First-principles data

| Compound | Symmetry | Theory | Result |
|---|---|---|---|
| tetragonal Ni₂Pd₅Sb | I4/mmm, tetragonal | GGA-PBEsol | conventional cell volume 226.9 Å³; number of atoms in the cell 16 |
| triclinic AlCl₄Zn | P1̄, triclinic | r2SCAN+D3(BJ) | cell volume V 312.1 Å³; number of formula units Z 2; volume per atom 26.01 Å³ |
| SnSi2 | I-4m2 | PET-OMat-S (machine-learned potential) | conventional cell volume (Z = 4) 301.4 Å³ |
| orthorhombic Eu₂GaSi | Amm2, orthorhombic | r2SCAN+rVV10 | volume of the conventional unit cell (8 atoms) 208.2 Å³ |
| monoclinic EuH₆N₃Rb | C2/c, monoclinic | r²SCAN | cell volume 562.8 Å³; number of atoms in the cell 44; volume per atom 12.79 Å³ |
| vacancy-ordered double perovskite Br₆MoRb₂ | - | r2SCAN+U+rVV10 | unit cell volume 1143 Å³; number of formula units Z 4 |
| rhombohedral N₂W₃ | R3̄m, rhombohedral | r²SCAN | unit cell volume (hexagonal axes) 169.2 Å³; number of formula units Z 3 |
| tetragonal ClFRb | I4/mmm, tetragonal | r²SCAN | cell volume 296.6 Å³; number of formula units Z 4 |